Calculated properties

crystal	symmetry	system	theory	T_c (isotropic Migdal–Eliashberg) [K]
YIn4O6	I4/mmm	spin-orbit: if heavy	isotropic Eliashberg theory in r²SCAN	0.1
Ga2Pd2Sr	P4/nmm, No. 129	-	isotropic Eliashberg theory in r²SCAN	1.3
In2Nb6Mg	I4/mmm, No. 139	spin-orbit: if heavy	isotropic Eliashberg theory in r²SCAN	5.0